Computed values

We ran r2SCAN meta-GGA on Tm6ReO12 [R-3, rhombohedral] (remark: 4f moments left out; the magnetic order is undecided) and found that its net magnetic moment is 1.00 μB per formula unit.